DFT results

Crystal; Symmetry; System; Theory; Remark; Result
Al5Co2Ir2Ni; No. 1; P1 order; HSEsol; doubtful: a missing or small moment may come from starting with too little spin, or none; DOS near E_F (about ±0.4 eV) 0.257 states/eV per atom
C4H6ClLiN2; No. 29; -; r2SCAN+rVV10 shifted to the HSE06 gap; -; "refractive index for 589 nm light polarised parallel to the a-axis 1.56; b-axis refractive index at 589 nm 1.68; refractive index n_c at 589 nm 1.48"
F2Pd; No. 205; -; DFT (r2SCAN); -; spacing between the uppermost valence band and the next one of like spin 0.41 eV
Heusler FeCo2Ge; Fm-3m; Zn substituting for Fe, 1 in 8; TM; -; "DOS near E_F (about ±0.4 eV) 0.539 states/eV per atom; spin polarization near the Fermi level -35.25 %; net spin magnetisation per cell 41.91 μB; maximum atom-resolved spin moment 2.925 μB"
hambergite (BBe2HO4); -; -; r2SCAN+rVV10; -; theoretical minimum direct band gap 6.52 eV
GeNiO3; No. 148; -; r2SCAN+U; -; "hole effective mass m_h* in the (001) plane 5.6 mₑ; hole effective mass along the c axis 21 mₑ"
ClH2O6RbSe2Zn; No. 13; O vacancy (VO), site 4g at 0.03 0.22 0.93, in the growth that favours it most; r2SCAN with HSE06 band edges; further charges may be stable; E_form (E_F at midgap) 1.57 eV
CuF5Sb; No. 15; -; r2SCAN+rVV10; -; average volume per atom 14.1 Å3/atom
Pb2S3Sr; No. 71; on the lattice of Ba2SrS3; SOGGA11; -; lowest zone-center optical phonon frequency (negative if imaginary) -73.52 cm^-1
BBiO3; No. 33; -; DFT (r2SCAN); -; "electron effective mass along [001] 0.66 mₑ; m_e* along a 1.4 mₑ; m_e* along b 2.1 mₑ"
IrLa6PtRh2; No. 146; -; DFT (r2SCAN); -; average volume per atom 30.2 Å3/atom
BaSrAgGe3; Fmmm; -; DFT (r2SCAN); -; "Im ε_inter at ħω = 3 eV 11; Im ε_inter at ħω = 5 eV 7.0"
GeNi4Ti; No. 12; -; DFT (r2SCAN); -; "elastic constant C11 323 GPa; elastic constant C12 167 GPa; elastic constant C13 116 GPa; elastic constant C22 284 GPa; elastic constant C23 143 GPa; elastic constant C33 356 GPa"
I6InScTl2; No. 146; -; r2SCAN+rVV10; -; "n(In 5p) per atom summed over filled states 1.0; n(I 5p) per atom summed over filled states 5.3; I 5p-band center vs. VBM (occupied states) -2.11 eV"
Ge/In0.375Al0.25Ga0.375P interface, pseudomorphic on GaAs(110); -; -; HSE06 + SOC; this method failed a lab check: barrier for electrons; conduction band step from Ge to In0.375Al0.25Ga0.375P 0.353 eV
Tl5CrBr8; Cmmm; -; r2SCAN+U+rVV10 shifted to the HSE06 gap; -; "theoretical onset energy in excess of the band gap E_g 0.51 eV; photon energy hν at the 10 per micron onset of direct absorption 3.69 eV; absorption coefficient at 589 nm from direct transitions 0.00 per μm; theoretical maximum power conversion efficiency of a 0.5 μm thick solar cell from direct absorption 8.3 %"